Within DFT (r2SCAN), hexagonal LaPt3Zn2 in P6/mmm is found to have a shortest Pt–Zn bond length of 2.57 Å and a shortest La–Zn bond length of 3.22 Å.
Within DFT (r2SCAN), tetragonal Ba2BiTcO6 in I4/m is found to have a shortest Tc–O bond length of 1.94 Å, a shortest Bi–O bond length of 2.31 Å and a shortest Ba–O bond length of 2.79 Å.